Computed values

DFT (PBEsol) gives AgCuAl2Se4 (Pmm2) (remark: doubtful: it relaxed to a cell whose proportions differ from the given one's by over 8%) a unit cell volume (Z = 1) of 180.8 Å³ and a volume per atom of 22.59 Å³.
SevenNet-0 (machine-learned potential) gives HgBa₂Ca₂Mn₃O₈ (P4/mmm) a unit cell volume of 273.0 Å³, a number of formula units Z of 1 and a volume per atom of 17.06 Å³.
DFT (PBEsol) gives CoCuSn2 (P-6m2) a unit cell volume (Z = 2) of 138.2 Å³ and a volume per atom of 17.28 Å³.
r2SCAN meta-GGA gives MoTcP₂ (Pmm2) a unit cell volume (Z = 1) of 56.64 Å³.
r2SCAN+U gives Fe₂UO₆ (P-31m) a unit cell volume of 103.8 Å³ and a number of atoms in the cell of 9.
PET-OMAD-S+D3(BJ) (machine-learned potential) predicts that LiPbBi (P4/nmm) has a unit cell volume of 148.8 Å³ and a number of formula units Z of 2.
PET-MAD-S 1.6 (machine-learned potential) gives beta-GaN a unit cell volume of 90.97 Å³ and a number of formula units Z of 4.
DFT (PBEsol) gives CaLa₂Mg (P4mm) a unit cell volume of 131.7 Å³, a number of formula units Z of 1 and a volume per atom of 32.92 Å³.
r2SCAN meta-GGA gives CsTiO₆I (P312) a unit cell volume (Z = 1) of 157.7 Å³.
r2SCAN meta-GGA predicts that HfVFeNi (P4mm) has a unit cell volume of 54.00 Å³ and a number of formula units Z of 1.
r2SCAN+rVV10 gives Sn₃NbTe₅ (Cm) a unit cell volume of 2228 Å³ and a number of atoms in the cell of 72.
AM05 gives Nb₄Fe₂NiPtSn₄ (I-4) a unit cell volume of 431.0 Å³ and a number of atoms in the cell of 24.
MACE-MPA-0 (machine-learned potential) predicts that NaLiFe₂Bi₂ (P4mm) has a unit cell volume of 134.4 Å³ and a number of atoms in the cell of 6.
DFT (PBEsol) predicts that Pd₂InGa (P6₃/mmc) has a unit cell volume of 134.6 Å³ and a number of formula units Z of 2.
PBE+D3(BJ) predicts that 1T-NbTe2 (P-3m1) has a unit cell volume (Z = 1) of 75.41 Å³.
r2SCAN meta-GGA gives Mg5S3Te2 (I-4m2) a unit cell volume (20 atoms) of 532.4 Å³.